Mg2Zn3CdS2Se4 (P1); HSE06 hybrid DFT; mean distance from Zn to its 4 nearest neighbours 2.448 Å
ordered Zn0.5Cd0.5O (Cm); r2SCAN meta-GGA; mean distance from Zn to its 4 nearest neighbours 1.975 Å; mean distance from Cd to its 4 nearest neighbours 2.199 Å